DFT results

[r2SCAN+U] Li3Cu4FeO8 [C2/m]: total magnetic moment per atom = 0.56 μB per atom
[r2SCAN] NpScCaO6 [P-31c, trigonal]: Bader volume averaged over Ca sites = 12.6 Å³, Bader volume averaged over Sc sites = 8.5 Å³, Bader volume averaged over Np sites = 13.3 Å³, Bader volume averaged over O sites = 15.4 Å³
[r2SCAN shifted to the HSE06 gap] K2CeTe3O12 [R-3m]: RI at 589 nm (polarization ⊥ c) = 1.83, refractive index along the c axis at 589 nm = 1.90
[r2SCAN] YNi2Sn2 [I4/mmm]: mean Bader effective charge QB of Y = 1.73 e, mean Bader effective charge QB of Ni = -0.52 e, mean Bader effective charge QB of Sn = -0.34 e
[r2SCAN] MgAgAl [Amm2]: plasma frequency ωp = 4.37 eV, rms band velocity at the Fermi level = 7.37 ×10⁵ m/s, ρ0 × λ = 20.1 ×10⁻¹⁶ Ω m², plasma frequency along the direction where it is lowest = 4.27 eV, largest intraband plasma frequency = 4.53 eV, resistivity scaling figure of merit ρλ for the best axis = 19.5 ×10⁻¹⁶ Ω m²
[r2SCAN] TiHf3N [C2/m, monoclinic]: volume per atom = 17.6 Å^3/atom
[r2SCAN] NaCdBF6 [C2, monoclinic]: me* (DOS) = 0.67 m_e, effective density of states in the conduction band at room temperature = 1.4e+19 cm⁻³, splitting between the lowest and second-lowest conduction bands = 4.10 eV, effective mass (holes) = 3.1 m_e, hole density-of-states effective mass = 5.5 m_e, valence band effective density of states Nv at room temperature = 3.3e+20 cm⁻³
[r2SCAN] Bi5Co5Nb4 [I-4, tetragonal], for T = 600 K: 50% thermal conductivity accumulation frequency = 44 1/cm, 90% thermal conductivity accumulation frequency = 99 1/cm
[r2SCAN+rVV10 with HSE06 band edges] F-43m AlAs(110) on Pnma LaFeO3(100): VBM of AlAs relative to LaFeO3 = 2.54 eV, CBM of AlAs relative to LaFeO3 = 0.86 eV
[r2SCAN] EuCo2P2 [I4/mmm]: shortest Co–P distance = 2.19 angstrom, shortest Eu–P distance = 3.11 angstrom
[r2SCAN] Fe3Ge2 [P-6m2, hexagonal]: volume per atom = 13.8 Å^3/atom
[r2SCAN] Os4SmB4 [P42/n, tetragonal]: volume per atom = 12.7 Å^3/atom
[r2SCAN+U] Ni3VO8As [C2/m, monoclinic], for T = 300 K: κph ∥ a = 11 W/m·K, κph ∥ b = 13 W/m·K, lattice part of the thermal conductivity along c = 14 W/m·K
[r2SCAN] In2ScYO6 [R3, rhombohedral]: static k value = 14.5
[r2SCAN+rVV10] BaCuCmTe3 [Cmcm, orthorhombic]: mh* (∥ a) = 0.28 m_e, mh* (∥ b) = 0.78 m_e, hole effective mass along the c axis = 1.4 m_e
[r2SCAN] ZnIr2La2 [Immm, orthorhombic]: volume per atom = 22.0 Å^3/atom
[r2SCAN] Y15LaO24 [C2, monoclinic]: stiffness coefficient c46 = -0.6 GPa
[r2SCAN] Be7OsGe8As16 (1 -1 0) surface [P1, triclinic]: surface energy γ = 0.74 J/m2
[r2SCAN] Cs6Ag2O [P63mc]: density of states at the Fermi level = 0.49 per eV per atom
[r2SCAN] W2AgYO8 [C2/m, monoclinic]: vibrational free energy at 50 K = 67 meV per atom, vibrational free energy at 100 K = 64 meV per atom, vibrational free energy at 200 K = 52 meV per atom, vibrational free energy at 298 K = 33 meV per atom, vibrational free energy at 600 K = -62 meV per atom, vibrational free energy at 1000 K = -243 meV per atom
[r2SCAN] MoW6Nb [Cmmm, orthorhombic]: R at λ = 450 nm = 53 %, R at λ = 550 nm = 56 %, R at λ = 633 nm = 59 %, R at λ = 650 nm = 59 %
[r2SCAN] PtNi5 [P4/mmm, tetragonal]: stiffness coefficient c11 = 355 GPa, stiffness coefficient c12 = 149 GPa, stiffness coefficient c13 = 183 GPa, stiffness coefficient c33 = 268 GPa, stiffness coefficient c44 = 141 GPa, stiffness coefficient c66 = 83.5 GPa
[r2SCAN] Sc2CuIn8 [P4/mmm]: stiffness coefficient c11 = 101 GPa, stiffness coefficient c12 = 41.7 GPa, stiffness coefficient c13 = 54.2 GPa, stiffness coefficient c33 = 93.7 GPa, stiffness coefficient c44 = 15.1 GPa, stiffness coefficient c66 = 24.3 GPa
[r2SCAN+SOC] IrCuSiS4 [Imma, orthorhombic], negative charge carriers (e⁻): maximum power factor per unit relaxation time (PF/τ) for Seebeck magnitudes ≥ 100 μV/K at room temperature = 2.9 ×10¹⁰ W/(m K² s)
[PET-OMAD-S (machine-learned potential)] In4BNP4 [R3m, rhombohedral]: E_f = 0.09 eV atom⁻¹
[PBEsol] BiLa6PSe4 [C2/m, monoclinic]: minimum optical phonon frequency ω_min at the Γ point (imaginary modes negative) = 69.70 1/cm
[r2SCAN] V2Pd4Cu3 [C2/m]: V-site Vzz = -1.84 ×10²¹ V/m², ηQ(V) = 0.38, absolute value of eQV_zz/h at the vanadium nucleus = 2.31 MHz, highest V NQR frequency = 0.488 MHz
[r2SCAN+rVV10 with HSE06 band edges] Sb2S3(100) (Pnma) with a MnIr(110) (P4/mmm) overlayer (remark: this method failed a lab check: a barrier's change between two metals on one substrate): Schottky barrier Φn = 1.38 eV, Schottky barrier Φp = 0.402 eV
[r2SCAN] ordered Hf0.5Zr0.5N [R-3m, rhombohedral]: plasma frequency ωp = 7.79 eV, rms band velocity at the Fermi level = 9.38 ×10⁵ m/s, ρ0 × λ = 7.95 ×10⁻¹⁶ Ω m², plasma frequency along the direction where it is lowest = 7.07 eV, largest intraband plasma frequency = 8.13 eV, resistivity scaling figure of merit ρλ for the best axis = 7.49 ×10⁻¹⁶ Ω m²
[r2SCAN] PuAgO3 [Pnma, orthorhombic]: mh* (∥ a) = 2.2 m_e, hole effective mass along the c axis = 3.3 m_e, mh* (∥ b) = 11 m_e
[HSE06] ZnHf2N, (11-20)-cut slab, roughly 10 angstroms thick, using the ordered phase's crystallographic axes, outermost zinc atoms replaced by cadmium: vacuum work function = 3.50 eV
[r2SCAN+rVV10] Sc2Ca2Sb2P [I4/mmm, tetragonal]: stiffness coefficient c11 = 146 GPa, stiffness coefficient c12 = 15.7 GPa, stiffness coefficient c13 = 17.4 GPa, stiffness coefficient c33 = 126 GPa, stiffness coefficient c44 = 20.6 GPa, stiffness coefficient c66 = 26.2 GPa